Computed values

Calculations on hexagonal Hf4SnC2S [P-6m2, hexagonal] with r²SCAN yield an ε2 at 3 eV excluding the intraband (Drude) term of 12 and an ε2 at 5 eV excluding the intraband (Drude) term of 9.2.
With r²SCAN, we obtain for tetragonal FeNi2AuN [P4/mmm, tetragonal] an average Bader charge of Fe of 1.02 e, an average Bader charge of Ni of 0.50 e, an average Bader charge of Au of -0.68 e and an average Bader charge of N of -1.33 e.
With r²SCAN, we obtain for NbCoAs [Pnma] a ΔEf of -0.5 eV atom⁻¹.
Calculations on Ni_Al (site 1 of 6) in monoclinic ordered Ta0.25Nb0.75Al3 [P2/m, monoclinic] (1 in 24) with GGA-PBEsol yield a substitutional energy of 1.0 eV.
With GLLB-SC, we obtain for IrN2 [P21/c] (+0.5% uniaxial strain along [010]) a hole eff. mass (directional harmonic avg.) of 0.444 m_0.
Calculations on Dy2AlGe2 [P4/mbm] with r²SCAN yield a CIE 1976 lightness of 79, a CIELAB a* of 1, a CIE 1976 b* coordinate of -1 and a CIE 1976 a,b chroma of 1.
Calculations on rhombohedral CaNi4O8 [R-3m, rhombohedral] with r2SCAN+U yield a Ca-projected ⟨ωph⟩ of 203 1/cm, a Ni-projected ⟨ωph⟩ of 339 1/cm and an O-projected ⟨ωph⟩ of 498 1/cm.
With r2SCAN+U, we obtain for BaSrNiWO6 [F-43m] (remark: without LO-TO splitting) a top zone-centre optical mode of 842 1/cm.
Calculations on monoclinic BaCaMnF7 [P21/c, monoclinic] with r2SCAN+U yield an energy above the hull (EAH) of 35 meV per atom and a calculated density of 4.25 g/cm3.
Calculations on holes in Ba2MgBi2 [Cmc21] with r2SCAN + SOC (remark: The undoped crystal's own electrons and holes change the coefficient by 10 μV/K or more up to 10¹⁸ per cm³ at 600 K and up to 10¹⁹ at 900 K, and the second set's often at heavier doping and lower temperature too. Those values hang on the gap, and on giving electrons and holes the same relaxation time. r2SCAN usually makes a gap too narrow. HSE06 gives these bands a gap of 0.47 eV) yield a Seebeck coefficient S at T = 300 K and doping concentration 1e+18 cm⁻³ of 381 uV/K, a Seebeck coefficient S at T = 300 K and doping concentration 1e+19 cm⁻³ of 206 uV/K, a Seebeck coefficient S at T = 300 K and doping concentration 1e+20 cm⁻³ of 95 uV/K and a Seebeck coefficient S at T = 300 K and doping concentration 1e+21 cm⁻³ of 17 uV/K.
Calculations on monoclinic RbUF5 [P21/c, monoclinic] with r2SCAN+U yield a F 2p PDOS per atom integrated over occupied states of 5.5 and a centre of gravity of the occupied F 2p states with respect to the top of the valence band of -4.58 eV.
Calculations on monoclinic Ba2Ag2Zn4GaPb [C2, monoclinic] with r²SCAN yield a lattice constant a of 6.742 angstrom, a cell length b of 10.54 angstrom, a unit-cell edge length c of 6.750 angstrom, a calculated density of 7.123 g/cm3, a mean nearest-neighbour (NN) spacing of 2.810 angstrom and a β (conventional cell) of 90.55 deg.
Calculations on rhombohedral La2Rh3Ge [R-3m, rhombohedral] with r²SCAN yield an ε2 at 0.5 eV excluding the intraband (Drude) term of 39, an ε2 at 0.75 eV excluding the intraband (Drude) term of 35, an ε2 at 1 eV excluding the intraband (Drude) term of 37, an ε2 at 1.25 eV excluding the intraband (Drude) term of 31, an ε2 at 1.5 eV excluding the intraband (Drude) term of 28 and an ε2 at 2 eV excluding the intraband (Drude) term of 21.
Calculations on tetragonal Zr3MnRh2 [P4/mmm, tetragonal] with r2SCAN + SOC yield an orbital contribution to the Rh magnetic moment with spins oriented along the c axis of 0.001 Bohr magnetons and an orbital magnetic moment of rhodium with spins along the a axis of 0.007 Bohr magnetons.
With r²SCAN, we obtain for Mg2SnGeP4 [I-4] (at 300 K) a cutoff frequency for 50% of the phonon heat transport of 50 1/cm and a cutoff frequency for 90% of the phonon heat transport of 129 1/cm.
Calculations on Hf4CuZn3 [P4/mmm] with vdW-DF3-opt1 yield a DOS near EF (about ±0.4 eV) of 0.745 states/eV per atom.
Calculations on orthorhombic ordered Cs0.25K0.25Li0.5Cl [Cmmm, orthorhombic] with GGA-PBEsol yield an effective mass of electrons of 0.49 m_0.
Calculations on Hg2GeSe4(001) [I-4] covered by Ge(100) [Fd-3m] with r2SCAN+rVV10 yield a W_sep of 0.773 J/m², a closest atomic contact across the interface of 2.35 angstrom and an interfacial dipole energy of -0.509 eV.
Calculations on monoclinic CuV2(PO4)3 [C2, monoclinic] with r2SCAN+U yield a DOS at the Fermi level of 0.23 per eV per atom.
With r2SCAN+rVV10 with HSE06 band edges, we obtain for La_Ba in orthorhombic Ba2OSe [Pmn21, orthorhombic] (site 2a at 0 0.07 0) (remark: further charges may be stable) a transition level ε(0/1+) measured from the VBM of 2.88 eV and a transition level ε(0/1+) measured down from the CBM of 0.02 eV.
Calculations on Ac2ZnFeO6 [C2/m] with r2SCAN+U yield a D(EF) with spin-orbit interaction of 0.12 per eV per atom.
With r2SCAN+rVV10, we obtain for monoclinic CrSe3 [P21/m, monoclinic] a G-modulus of 11.9 GPa, an E-modulus of 31.1 GPa, a Poisson ratio of 0.30, a calculated density of 5.27 g/cm3, a bulk modulus of elasticity of 23.1 GPa and a universal anisotropy of 6.6.
Calculations on orthorhombic SrB5O7F3 [Cmc21, orthorhombic] (at 600 K) with r²SCAN yield a cutoff frequency for 90% of the phonon heat transport of 721 1/cm.
Calculations on monoclinic Ba2Mn2P2N [C2/m, monoclinic] with r²SCAN yield a mean atomic spin moment of manganese including its induced spin density of 3.67 Bohr magnetons.
With r2SCAN+rVV10, we obtain for Sr5Sn2As6 [Pbam] an electron effective mass along c of 0.13 m_0, an electron effective mass me* along the b direction of 0.22 m_0 and an electron effective mass me* along the a direction of 0.24 m_0.
Calculations on monoclinic Ba3AuSi2 [P21/c, monoclinic] with r²SCAN yield a magnetic moment per atom of 0.1 μB/atom.
Calculations on PtCu6In [P-6m2] with PET-OMat-S (machine-learned potential) yield an average volume per atom of 13 Å³/atom.
Calculations on ZrTi5N4 [C2/m] with r²SCAN yield a Bader volume averaged over Zr sites of 10.7 Å³, a Bader volume averaged over Ti sites of 12.2 Å³ and a Bader volume averaged over N sites of 11.8 Å³.
Calculations on Pbcn W2C(010) on Pa-3 SrN2O6(111) with r2SCAN+rVV10 (remark: this method failed a lab check: work of separation) yield a W_sep of 2.86 J/m².
With HSE, we obtain for monoclinic CaTlInCl4 [Cm, monoclinic] a calculated energy gap of 4.0 eV.
With r2SCAN with HSE06 band edges, we obtain for interstitial Si in BeSiP2 [I-42d] (in the growth that favours it most) (remark: further charges may be stable) a defect formation enthalpy with the Fermi energy at midgap of 4.32 eV.
With r2SCAN + SOC, we obtain for hole transport in orthorhombic Zn2NI [Pnma, orthorhombic] a maximum power factor divided by relaxation time at 300 K of 14 ×10¹⁰ W/(m K² s), a maximum power factor divided by relaxation time at 600 K of 25 ×10¹⁰ W/(m K² s) and a maximum power factor divided by relaxation time at 900 K of 28 ×10¹⁰ W/(m K² s).